ScPtGaAl (space group Cmc2_1, orthorhombic)
functional: DFT-r2SCAN
electrons per atom (filled shells, Sc 3d): 1.8
band centre from the Fermi level (filled shells, Sc 3d): -2.09 eV
electrons per atom (filled shells, Pt 5d): 9.0
band centre from the Fermi level (filled shells, Pt 5d): -4.10 eV
electrons per atom (filled shells, Ga 4s): 1.1
band centre from the Fermi level (filled shells, Ga 4s): -7.01 eV

K3Na3CoBr8 (space group R-3m, rhombohedral)
functional: r2SCAN+U+rVV10
electrons per atom (filled shells, K 3p): 6.0
band centre from the valence band top (filled shells, K 3p): -11.89 eV
electrons per atom (filled shells, Co 3d): 7.2
band centre from the valence band top (filled shells, Co 3d): -3.08 eV
electrons per atom (filled shells, Br 4p): 5.7
band centre from the valence band top (filled shells, Br 4p): -1.11 eV

LiBaPuS3 (space group Cmcm, orthorhombic)
functional: DFT-r2SCAN
electrons per atom (filled shells, Ba 5p): 6.0
band centre from the valence band top (filled shells, Ba 5p): -13.48 eV
electrons per atom (filled shells, Pu 6d): 2.1
electrons per atom (filled shells, Pu 5f): 5.3
band centre from the valence band top (filled shells, Pu 5f): -0.73 eV
electrons per atom (filled shells, S 3p): 5.0

Y3Pt3Al8 (space group C2/m, monoclinic)
functional: DFT-r2SCAN
electrons per atom (filled shells, Y 4d): 2.2
band centre from the Fermi level (filled shells, Y 4d): -2.66 eV
electrons per atom (filled shells, Pt 5d): 9.0
band centre from the Fermi level (filled shells, Pt 5d): -4.13 eV
electrons per atom (filled shells, Al 3p): 2.2
band centre from the Fermi level (filled shells, Al 3p): -3.52 eV

Eu2OsH6 (space group Fm-3m, cubic)
functional: DFT-r2SCAN
electrons per atom (filled shells, Eu 5d): 1.3
band centre from the valence band top (filled shells, Eu 5d): -4.92 eV
electrons per atom (filled shells, Eu 4f): 6.9
band centre from the valence band top (filled shells, Eu 4f): -0.15 eV
electrons per atom (filled shells, Os 5d): 7.2
band centre from the valence band top (filled shells, Os 5d): -3.54 eV

Fe5Ga3Sn2 (space group Cmcm, orthorhombic)
functional: DFT-r2SCAN
electrons per atom (filled shells, Fe 3d): 6.8
band centre from the Fermi level (filled shells, Fe 3d): -2.75 eV
electrons per atom (filled shells, Ga 4s): 1.2
band centre from the Fermi level (filled shells, Ga 4s): -6.84 eV
electrons per atom (filled shells, Ga 4p): 2.3
band centre from the Fermi level (filled shells, Ga 4p): -3.83 eV

C20H22CuN4O8 (space group P-1, triclinic)
functional: r2SCAN+rVV10
electrons per atom (filled shells, C 2p): 2.7
band centre from the valence band top (filled shells, C 2p): -5.37 eV
electrons per atom (filled shells, O 2p): 4.9
band centre from the valence band top (filled shells, O 2p): -4.09 eV

RhVSe4 (space group Pmn2_1, orthorhombic)
functional: r2SCAN+rVV10
electrons per atom (filled shells, Rh 4d): 7.9
band centre from the Fermi level (filled shells, Rh 4d): -3.28 eV
electrons per atom (filled shells, V 3d): 3.8
band centre from the Fermi level (filled shells, V 3d): -2.52 eV
electrons per atom (filled shells, Se 4p): 4.3
band centre from the Fermi level (filled shells, Se 4p): -3.40 eV

Ca2Pd2Pt2As3 (space group I-4m2, tetragonal)
functional: DFT-r2SCAN
electrons per atom (filled shells, As 4p): 3.9
band centre from the Fermi level (filled shells, As 4p): -4.04 eV

PaIrAl5 (space group P4/mmm, tetragonal)
functional: DFT-r2SCAN
electrons per atom (filled shells, Pa 6d): 3.8
band centre from the Fermi level (filled shells, Pa 6d): -3.00 eV
electrons per atom (filled shells, Pa 5f): 1.7
band centre from the Fermi level (filled shells, Pa 5f): -0.72 eV
electrons per atom (filled shells, Ir 5d): 8.1
band centre from the Fermi level (filled shells, Ir 5d): -3.59 eV

TiTa3Ir4 (space group P4/mmm, tetragonal)
functional: DFT-r2SCAN
electrons per atom (filled shells, Ti 3d): 2.8
band centre from the Fermi level (filled shells, Ti 3d): -3.08 eV
electrons per atom (filled shells, Ta 5d): 3.9
band centre from the Fermi level (filled shells, Ta 5d): -2.94 eV
electrons per atom (filled shells, Ir 5d): 7.9
band centre from the Fermi level (filled shells, Ir 5d): -3.54 eV

La2Rh4Ga3Al (space group P-4m2, tetragonal)
functional: DFT-r2SCAN
electrons per atom (filled shells, La 5d): 1.9
band centre from the Fermi level (filled shells, La 5d): -2.73 eV
electrons per atom (filled shells, La 4f): 0.2
band centre from the Fermi level (filled shells, La 4f): -1.89 eV
electrons per atom (filled shells, Rh 4d): 8.4
band centre from the Fermi level (filled shells, Rh 4d): -2.52 eV

Co2NbSe3 (space group P21/m)
functional: r2SCAN+rVV10
electrons per atom (filled shells, Co 3d): 7.7
band centre from the Fermi level (filled shells, Co 3d): -2.63 eV
electrons per atom (filled shells, Nb 4d): 4.2
band centre from the Fermi level (filled shells, Nb 4d): -3.48 eV
electrons per atom (filled shells, Se 4p): 4.5
band centre from the Fermi level (filled shells, Se 4p): -4.13 eV

LuCuO3 (space group Pnma, orthorhombic)
functional: DFT-r2SCAN
electrons per atom (filled shells, O 2p): 4.9
band centre from the valence band top (filled shells, O 2p): -2.72 eV

Cs2KAsCl6 (space group Fm-3m)
functional: r2SCAN+rVV10
electrons per atom (filled shells, As 4p): 2.2
electrons per atom (filled shells, Cl 3p): 5.6
band centre from the valence band top (filled shells, Cl 3p): -1.87 eV

Sc2Co3Ge5 (space group C2/c, monoclinic)
functional: DFT-r2SCAN
electrons per atom (filled shells, Ge 4p): 2.9
band centre from the Fermi level (filled shells, Ge 4p): -4.05 eV

BaMoO4 (space group P21/m)
functional: DFT-r2SCAN
electrons per atom (filled shells, Ba 5p): 5.9
band centre from the valence band top (filled shells, Ba 5p): -9.97 eV
electrons per atom (filled shells, Mo 4d): 3.5
band centre from the valence band top (filled shells, Mo 4d): -3.41 eV
electrons per atom (filled shells, O 2p): 4.9
band centre from the valence band top (filled shells, O 2p): -1.72 eV

AgCuPdF6 (space group P4_2nm, tetragonal)
functional: r2SCAN+U
electrons per atom (filled shells, Ag 4d): 9.5
band centre from the Fermi level (filled shells, Ag 4d): -2.14 eV
electrons per atom (filled shells, Cu 3d): 9.1
band centre from the Fermi level (filled shells, Cu 3d): -4.08 eV
electrons per atom (filled shells, Pd 4d): 8.1
band centre from the Fermi level (filled shells, Pd 4d): -2.66 eV

C16H11N3PtS4 (space group P-1, triclinic)
functional: r2SCAN+rVV10
electrons per atom (filled shells, Pt 5d): 8.5
band centre from the valence band top (filled shells, Pt 5d): -3.02 eV
electrons per atom (filled shells, C 2p): 2.6
band centre from the valence band top (filled shells, C 2p): -5.98 eV
electrons per atom (filled shells, N 2p): 3.3
band centre from the valence band top (filled shells, N 2p): -5.78 eV

Na3AsSO3·7H2O (space group P2_1, monoclinic)
functional: DFT-r2SCAN
electrons per atom (filled shells, O 2p): 5.0
band centre from the valence band top (filled shells, O 2p): -3.41 eV
electrons per atom (filled shells, S 3p): 4.8
band centre from the valence band top (filled shells, S 3p): -0.70 eV

Pd3Au2Zn4 (space group C2/m)
functional: DFT-r2SCAN
electrons per atom (filled shells, Pd 4d): 9.6
band centre from the Fermi level (filled shells, Pd 4d): -2.96 eV
electrons per atom (filled shells, Au 5d): 9.8
band centre from the Fermi level (filled shells, Au 5d): -5.10 eV
electrons per atom (filled shells, Zn 3d): 10
band centre from the Fermi level (filled shells, Zn 3d): -7.61 eV

Cr5Rh6Si (space group Immm, orthorhombic)
functional: DFT-r2SCAN
electrons per atom (filled shells, Cr 3d): 4.9
band centre from the Fermi level (filled shells, Cr 3d): -2.03 eV
electrons per atom (filled shells, Rh 4d): 8.3
band centre from the Fermi level (filled shells, Rh 4d): -2.99 eV
electrons per atom (filled shells, Si 3p): 2.8
band centre from the Fermi level (filled shells, Si 3p): -4.59 eV

YV2Co10 (space group Immm)
functional: DFT-r2SCAN
electrons per atom (filled shells, Y 4d): 2.4
band centre from the Fermi level (filled shells, Y 4d): -2.76 eV
electrons per atom (filled shells, V 3d): 4.0
band centre from the Fermi level (filled shells, V 3d): -2.00 eV
electrons per atom (filled shells, Co 3d): 7.8
band centre from the Fermi level (filled shells, Co 3d): -2.84 eV

CuAlTeO6 (space group P4_2nm, tetragonal)
functional: DFT-r2SCAN
electrons per atom (filled shells, Cu 3d): 8.9
band centre from the valence band top (filled shells, Cu 3d): -3.86 eV
electrons per atom (filled shells, Al 3p): 0.6
band centre from the valence band top (filled shells, Al 3p): -4.71 eV
electrons per atom (filled shells, Te 5s): 0.7
band centre from the valence band top (filled shells, Te 5s): -10.27 eV